First-principles data

| Compound | Space group | Case | Functional | Remark | Result | measured |
|---|---|---|---|---|---|---|
| MgAs2 | I4122, no. 98 | - | PET-OMAD-S (machine-learned potential) | - | lowest q = 0 optical phonon frequency ν_opt (minus sign if imaginary) 60.27 cm^-1; average linear thermal expansion coefficient at 300 K 11.66 ×10⁻⁶ K⁻¹; mean Gruneisen parameter ⟨γ⟩ (300 K) 0.794; molar heat capacity at constant pressure and 300 K 70.53 J/(mol K); 298.15 K entropy 105.39 J/(mol K) | - |
| W2Co | Fmmm, no. 69 | - | PBEsol+DMFT | - | Sommerfeld constant 4.995 mJ/(mol K²) | - |
| FeCoSi | - | (010)-oriented slab, roughly 7 Å in thickness, outermost Co sites occupied by Zr | PBEsol+DMFT | - | Sommerfeld constant 23.973 mJ/(mol K²) | - |
| La3ZrSb5 | P63/mcm | - | r2SCAN+rVV10 | - | constant-volume heat capacity at 50 K 107.1 J/(mol K); constant-volume heat capacity at 100 K 180.0 J/(mol K); constant-volume heat capacity at 200 K 211.5 J/(mol K); constant-volume heat capacity at 298 K 218.7 J/(mol K); constant-volume heat capacity at 600 K 223.2 J/(mol K); constant-volume heat capacity at 1000 K 224.1 J/(mol K) | - |
| L10 NiCu | - | - | r2SCAN | - | Cp at 300 K 49.0 J/(mol K); gravimetric heat capacity (T = 300 K) 0.401 kJ/(kg K); Cel 1.6 J/(mol K) | Cu0.5Ni0.5 (alloy, Fm-3m): heat capacity 24 J/(mol K) (nominal 50/50 alloy) |
| LaCuZnGa2 | I-4m2 | - | r2SCAN | - | distance to the convex hull 7 meV per atom; atomisation energy per atom 3.53 eV per atom; density of states at the Fermi level 0.36 per eV per atom; band value of the electronic specific heat coefficient 4.25 mJ/(mol K²); mass density 7.15 g cm⁻³ | - |
| Tm2Si2O7 | C2/m, no. 12 | - | r2SCAN | - | constant-volume heat capacity at 50 K 30 J/(mol K); constant-volume heat capacity at 100 K 77 J/(mol K); constant-volume heat capacity at 200 K 145 J/(mol K); constant-volume heat capacity at 298 K 187 J/(mol K); constant-volume heat capacity at 600 K 242 J/(mol K); constant-volume heat capacity at 1000 K 262 J/(mol K) | - |
| CaCu3Ni4O12 | Im-3, no. 204 | - | r2SCAN+U | - | distance to the convex hull 42 meV per atom; density of states at the Fermi level 0.19 per eV per atom; band value of the electronic specific heat coefficient 9.0 mJ/(mol K²); mass density 5.94 g cm⁻³ | - |
| Fe-B-W-Co metallic glass (20 at.% B, 13 at.% W and 10 at.% Co, balance Fe) | - | - | r2SCAN | a learned potential made the glass | phonon entropy at 300 K 3.14 k_B per atom; E_ZPE 47.3 meV per atom | - |
| Ba8GaSn2 | C2/m | - | r2SCAN | - | distance to the convex hull 33 meV per atom; atomisation energy per atom 2.81 eV per atom; density of states at the Fermi level 0.31 per eV per atom; band value of the electronic specific heat coefficient 8.1 mJ/(mol K²); mass density 4.64 g cm⁻³ | - |
| HfCo3 | Pm-3m | on the lattice of HfIr3 | PBEsol+DMFT | - | Sommerfeld constant 62.88 mJ/(mol K²) | - |
| FeCo2InN | P4/mmm, no. 123 | - | r2SCAN | - | distance to the convex hull 139 meV per atom; atomisation energy per atom 4.25 eV per atom; density of states at the Fermi level 0.25 per eV per atom; band value of the electronic specific heat coefficient 2.95 mJ/(mol K²); mass density 8.80 g cm⁻³ | - |